Computed values

[DFT (PBEsol)] beta-Ag₂Te (space group P2₁/c): unit-cell volume = 261.8 Å³, number of formula units Z = 4
[DFT (r2SCAN)] CoSbP (space group P2₁/c): unit-cell volume = 195.2 Å³, number of atoms in the cell = 12
[PET-OMAD-S (machine-learned potential)] In₅N₂PAs₂ (space group R3m): unit-cell volume (hexagonal axes, Z = 3) = 664.3 Å³
[DFT (PBE)] ordered Hf₀.₅Ti₀.₅O₂ (space group Pmn2₁): unit-cell volume (12 atoms) = 140.1 Å³
[TPSS] CdYAsSe (space group R3m): unit-cell volume (hexagonal axes, 12 atoms) = 384.8 Å³
[DFT (r2SCAN)] Ca₃N₂ (space group C2/m): unit-cell volume = 513.6 Å³, number of formula units Z = 6
[DFT (PBEsol)] BeGeBi2 (space group P3m1): unit-cell volume = 110.0 Å³, number of formula units Z = 1, volume per atom = 27.51 Å³
[DFT (PBEsol)] SiSe₂ (space group I4̄2d): unit-cell volume = 304.8 Å³, number of formula units Z = 4